First-principles data

| Formula | Space group | Theory | Result |
|---|---|---|---|
| LiCmTi$_2$O$_6$ | No. 26 | r2SCAN meta-GGA | electron effective mass along [010] 3.2 mₑ; electron effective mass along c 3.4 mₑ; electron m* (∥ a) 5.4 mₑ |
| Cl$_6$GeHgK$_2$ | No. 146 | r2SCAN+rVV10 | m$_n$* parallel to the (001) plane 0.33 mₑ; electron effective mass along c 0.43 mₑ |
| C$_6$H$_6$BrCuNO$_4$ | No. 14 | r2SCAN+rVV10 | electron effective mass along [010] 24 mₑ; effective mass m$_n$* for electrons 19° away from the a axis 31 mₑ |
| AsCl$_2$Hg$_2$ | No. 12 | r2SCAN+rVV10 | conduction-band effective mass 13° off the bc-plane normal 0.28 mₑ; electron effective mass along [010] 0.30 mₑ; electron m* at 13° relative to the c axis 0.36 mₑ |
| BaNiNpS$_3$ | No. 63 | r2SCAN meta-GGA | electron m* (∥ a) 0.33 mₑ; electron effective mass along c 0.92 mₑ; electron effective mass along [010] 2.2 mₑ |
| BaS$_2$ | No. 140 | r2SCAN+rVV10 | m$_n$* parallel to the (001) plane 0.66 mₑ; electron effective mass along c 0.59 mₑ |
| Al$_2$CuISe$_3$ | No. 8 | r2SCAN+rVV10 | electron effective mass along [010] 0.18 mₑ; effective mass of electrons at an angle of 4° to the normal of the ab plane 0.27 mₑ; effective mass m$_n$* for electrons 4° away from the a axis 0.35 mₑ |
| Ba$_2$O$_5$ScY | No. 36 | r2SCAN meta-GGA | electron m* (∥ a) 0.43 mₑ; electron effective mass along c 0.72 mₑ; electron effective mass along [010] 1.9 mₑ |